Simulation summary

Compound, Space group, Functional, Result
InAl3YN5, Imm2, SCAN, unit cell volume (Z = 2) 208.6 Å³
Ge3C, P-6m2, PBE, unit cell volume (Z = 2) 144.3 Å³
V2CAs, P6_3/mmc, rev-vdW-DF2, unit cell volume 94.16 Å³; number of atoms in the cell 8; volume per atom 11.77 Å³
MoNbS2Se2, P-6m2, rev-vdW-DF2, unit cell volume 118.7 Å³; number of formula units Z 1
Ca4SeSF4, Cmmm, PBEsol, unit cell volume 332.6 Å³; number of atoms in the cell 20; volume per atom 16.63 Å³
Pb2CdSeO6, Fm-3m, vdW-DF-cx, unit cell volume 536.9 Å³; number of formula units Z 4
Ca2Ir5Ga4, Fmmm, r²SCAN, unit cell volume (44 atoms) 803.9 Å³; volume per atom 18.27 Å³
Al2Ir3Mn, P-3m1, r²SCAN, unit cell volume 81.64 Å³; number of atoms in the cell 6